{"compound": "orthorhombic barium sulphate", "space_group": "Pnma", "method": "DFT (r2SCAN)", "cv at 298 K [J g⁻¹ K⁻¹]": 0.434}
{"compound": "tetragonal AlCd2CuS4", "space_group": "I-4", "method": "DFT (r2SCAN)", "remark": "doubtful: two programs disagree under PBEsol", "cell volume per atom [Å³/atom]": 21.6}
{"compound": "orthorhombic CdBa2Te3", "space_group": "Pnma", "system": "potassium-on-barium substitution (K_Ba)", "method": "the study of a defect (r2SCAN+rVV10, against HSE06's band edges, with one trapped carrier's self-interaction removed)", "E_form (mid-gap Fermi level, growth conditions favoring the defect) [eV]": -0.30}
{"compound": "monoclinic HfRhAg2O5", "space_group": "P21/c", "method": "the learned potential PET-MAD, at its own relaxed structure and not DFT's", "MLIP-relaxed volume [Å³/atom]": 12.16, "E_f (MLIP energies, MLIP-relaxed geometries) [eV per atom]": -1.532, "machine-learned force field energy above the hull of competing phases at MLFF-optimised geometries [meV/atom]": 104}